Computed values

[r2SCAN meta-GGA] cubic NbIrTiAl in F-43m (remark: not the ground state): unit cell volume = 252.3 Å³, number of formula units Z = 4
[DFT (PBEsol)] orthorhombic TaWMo₂P₄ in Amm2: unit cell volume = 231.7 Å³, number of formula units Z = 2
[HSE06 hybrid DFT] Ag2HfS2Se in C2/m: unit cell volume (24 atoms) = 556.0 Å³, volume per atom = 23.17 Å³
[r2SCAN+rVV10] orthorhombic NaIn₂Cl₃ in Cmmm: unit cell volume (12 atoms) = 318.8 Å³
[PET-OMat-S (machine-learned potential)] rhombohedral Li₄AgInSn₂ in R-3m: unit cell volume (hexagonal axes) = 446.6 Å³, number of formula units Z = 3, volume per atom = 18.61 Å³
[r2SCAN meta-GGA] tetragonal RbMn₂CuAs₂ in P4/nmm: unit cell volume = 258.1 Å³, number of atoms in the cell = 12
[r2SCAN+U] orthorhombic rubidium metatitanate (Rb₂TiO₃) in Cmce: unit cell volume (Z = 8) = 958.6 Å³
[HSE06 hybrid DFT] monoclinic InAl₆Sb₃As₄ in C2/m: unit cell volume (Z = 2) = 587.4 Å³
[r2SCAN meta-GGA] monoclinic Ta₂Se₃ in P2₁/m: unit cell volume (10 atoms) = 203.3 Å³
[r2SCAN meta-GGA] hexagonal Y₂Cu₂Te in P-6m2: unit cell volume (5 atoms) = 115.9 Å³, volume per atom = 23.19 Å³
[r2SCAN meta-GGA] CsBa2Ta3O10 in P4/mmm: unit cell volume (Z = 1) = 249.8 Å³
[MACE-MPA-0+D3(BJ) (machine-learned potential)] orthorhombic aluminium tetraoxycarbide (Al₄CO₄) in Cmc2₁: unit cell volume (Z = 4) = 444.2 Å³
[r2SCAN+D3(BJ)-ATM] hexagonal ScZrZn₆ in P-6m2: unit cell volume (Z = 1) = 126.5 Å³, volume per atom = 15.82 Å³
[PBE+U] KVAl10O17 in Cm: unit cell volume (Z = 2) = 649.0 Å³
[SevenNet-0 (machine-learned potential)] orthorhombic TiWO₅ in Pmc2₁: unit cell volume = 238.4 Å³, number of atoms in the cell = 14
[r2SCAN meta-GGA] cubic K₈NbMo₇O₂₄ in Pm-3m: unit cell volume (Z = 1) = 484.8 Å³